First-principles data

| Crystal | Symmetry | Functional | Spin polarisation P(EF) [%] |
|---|---|---|---|
| LiNiRhO4 | Imma, No. 74 | r2SCAN+U | 100 |